* tetragonal FeIn₂Se₄ (iron indium selenide) (I4̄, tetragonal): HSE06 calculated energy band gap 2.11 eV
* trigonal SrLaPd₂P₂ (strontium lanthanum palladium phosphide) (P3̄m1, trigonal): SCAN density of states N(E) averaged over approximately EF ± 0.2 eV 0.225 states/eV per atom
* monoclinic RbAm(CO₃)₂ (C2/c, monoclinic): HSE06 calculated energy band gap 3.27 eV
* tetragonal Sr₂RhZnN (strontium rhodium zinc nitride) (P4/mmm, tetragonal): PBEsol+DMFT maximum long-time d-shell magnetic moment in the paramagnetic phase 0.046 Bohr magnetons, largest instantaneous d-shell magnetic moment 1.136 Bohr magnetons, mass enhancement factor 1.032
* CuCoFeF6 (P42nm), at 300 K: r2SCAN+U percentage ratio of third-order to harmonic forces under classical thermal sampling 24, percent of heat-carrying phonon scattering due to four-phonon processes 18, Wigner coherence term as a percentage of total κL 25
* NH3BH3 (Cmc21): r2SCAN+rVV10 convex hull distance ΔE_hull 47 meV/atom, E_coh 3.45 eV/atom, mass per unit volume 0.86 g cm⁻³ [lab value: NH3BH3 (tetragonal (high-temperature), I4mm): density 0.74 g/cm³ (from X-ray cell)]
* triclinic Ca₄Al₂(CO₃)(OH)₁₂·5H₂O (P1, triclinic): r2SCAN+rVV10 convex hull distance ΔE_hull 0.0 meV/atom, E_coh 4.47 eV/atom, mass per unit volume 2.28 g cm⁻³ [lab value: density 2.17 g/cm³ (monocarboaluminate)]
* Hf2MoSi2 (P4/mbm), (101) surface, 11.4 Å film: PBEsol density of states N(E) averaged over approximately EF ± 0.2 eV 0.517 states/eV per atom
* MgZn2O3 (I4/mmm), at 1.5 GPa: r²SCAN κl,avg (300 K) 16.12 W m-1 K-1, in-plane (⊥ c) lattice thermal conductivity at room temperature 17.70 W m-1 K-1, directionally averaged lattice thermal conductivity at room temperature without isotope scattering 16.39 W m-1 K-1
* FrCuCoS2 (I-4m2): HSE06 calculated direct band gap 2.53 eV, calculated energy gap including spin-orbit interaction 2.15 eV
* monoclinic Rb₃PuBr₆ (rubidium plutonium bromide) (P2₁/c, monoclinic): r2SCAN+U energy separation between the spin-up and spin-down valence band maxima 1.16 eV, E_CBM(opposite spin) − E_CBM 1.71 eV
* orthorhombic ZrSi₂CGe₂ (Imm2, orthorhombic), ε_biax = +3% in the (100) plane: PET-OMat-S (machine-learned potential) energy relative to the unstrained structure 17.97 meV/atom, average in-plane stress (tensile positive) 4.917 GPa